Calculated properties

Crystal	Space group	Functional	Remark	Result
Cr2 Se2 Te1	R3m	DFT (LDA)	another spin order may be lower	total magnetic moment 6.01 μB per formula unit
Au6 Cr1 Zn1	P4/mmm	DFT-r2SCAN	-	magnetic moment 0.00 μB/formula unit
Ir1 Zr1	Pm-3m	rVV10	-	magnetic moment 0.00 μB per formula unit
Na1 S2 Tl1	I4/mcm	DFT-r2SCAN	-	total spin moment 0.00 μB per formula unit
Be4 La1 Pt1	P-6m2	DFT-r2SCAN	-	magnetic moment 0.00 μB/formula unit
Co1 Na3 O2	P42/mnm	DFT-HSE06	other calculations of this phase find no net moment	net magnetic moment 2.00 μB/formula unit
Al2 Fe2 Ir2 Mn1 Ti1	Fmm2	DFT-PBEsol	another spin order may be lower	magnetic moment 3.06 μB per formula unit
Br2 I1 Mo1	Cmcm	r²SCAN+U	-	magnetic moment 0.00 μB per formula unit
infinite-layer CaFeO2	P4/mmm	OFR2	other calculations of this phase find no net moment	total spin moment 2.98 μB per formula unit
As1 Nb1 P1 V1	P21/m	DFT-r2SCAN	-	magnetic moment per formula unit 0.00 μB
Ni3Ga2As	Pnma	DFT-PBEsol	-	magnetic moment 0.00 μB per formula unit
Zr2Ti2CrN5	Immm	rSCAN	another spin order may be lower	magnetic moment 2.94 μB/formula unit
Fe6 Ge4 Hf1 Si2	P6/mmm	DFT (LDA)	doubtful	net magnetic moment 0.00 μB/formula unit
Co1 La1 Zn6	P4/mmm	HSE03	not the ground state; doubtful	magnetic moment 2.02 μB per formula unit
Mo1 O5 V1	P4/n	r²SCAN+U	-	total magnetic moment per formula unit 0.00 μB
ScV3As5	P-62m	DFT-r2SCAN	another spin order may be lower	net magnetic moment 3.49 μB per formula unit
Ir1 Na1 O6 Ru1	P312	DFT-r2SCAN	-	total magnetization 0.00 μB per formula unit
Cs1 F5 Tl4	I4/mmm	DFT-r2SCAN	-	magnetic moment 0.00 μB/formula unit
F6 Ir1 Zn1	R-3	DFT-PBEsol	-	total magnetization 1.00 μB per formula unit
Th2Se3	Pnma	DFT-r2SCAN	the magnetic order is undecided	total spin moment per formula unit 0.48 μB
Cr1 Hf1 N2	P3m1	DFT-r2SCAN	another spin order may be lower	net magnetic moment 2.72 μB/formula unit
Hf2 Li1	P-3m1	r²SCAN+rVV10	-	total spin moment per formula unit 0.00 μB
Al3 Fe2 Mn1	Cmmm	AM05	-	total spin moment 0.00 μB per formula unit
O6 Sr1 Te1 Ti1	P-31c	DFT-r2SCAN	-	net magnetic moment 0.00 μB/formula unit
Zr3Nb2Cr3N8	Pm	DFT-r2SCAN	another spin order may be lower	total magnetization 6.90 μB per formula unit
BaCe2CoN4	Cmcm	DFT-r2SCAN	-	net magnetisation per formula unit 0.00 μ_B
O3 Pb1 Ra1	Pm-3m	r²SCAN+rVV10	-	net magnetic moment 0.00 μB/formula unit
LiBaCeSe3	Cmcm	r²SCAN+rVV10	-	net magnetic moment 0.00 μB/formula unit
Ti3Pd4	I4/mmm	DFT-r2SCAN	-	magnetic moment 0.00 μB per formula unit
AgGeTeO6	C2/c	DFT-r2SCAN	-	total magnetic moment 0.00 μB per formula unit
Cs1 Ga1 O2	I-42d	DFT-r2SCAN	-	net magnetisation per formula unit 0.00 μ_B
Mn1 O6 Sr2 Ti1	P4/mbm	DFT-r2SCAN	-	net magnetic moment 0.00 μB/formula unit